First-principles data

Formula	Symmetry	System	Theory	Result
CaHfBr6	P-31m	-	AMSET in r2SCAN with spin-orbit coupling	Seebeck coefficient with 10¹⁹ holes per cm³ at 300 K by AMSET 404 μV/K
YHI₂	P6₃/mmc	-	AMSET in r2SCAN with spin-orbit coupling	Seebeck coefficient with 10¹⁹ holes per cm³ at 300 K by AMSET 350 μV/K
ZnBe2S3	Pmn21	temperature: 300, bands: hse06, carriers: holes, doping: 19	AMSET (r2SCAN's bands fitted to HSE06's, with spin-orbit coupling)	Seebeck coefficient with 10¹⁹ holes per cm³ at 300 K by AMSET 301 μV/K
Ac₂O₂Te	I4/mmm	temperature: 300, bands: hse06, carriers: holes, doping: 19	AMSET (r2SCAN's bands fitted to HSE06's, with spin-orbit coupling)	Seebeck coefficient with 10¹⁹ holes per cm³ at 300 K by AMSET 259 μV/K; peak power factor with holes at 300 K by AMSET 8.5 μW/(cm K²); peak figure of merit with holes at 300 K for an assumed lattice 0.20
KNbS₂	P6₃/mmc	temperature: 300, bands: hse06, carriers: holes, doping: 19	AMSET (r2SCAN's bands fitted to HSE06's, with spin-orbit coupling)	Seebeck coefficient with 10¹⁹ holes per cm³ at 300 K by AMSET 247 μV/K
GaPN2	Pc	temperature: 300, bands: hse06, carriers: holes, doping: 19	AMSET (r2SCAN's bands fitted to HSE06's, with spin-orbit coupling)	Seebeck coefficient with 10¹⁹ holes per cm³ at 300 K by AMSET 200 μV/K; peak power factor with holes at 300 K by AMSET 6.6 μW/(cm K²); peak figure of merit with holes at 300 K for an assumed lattice 0.17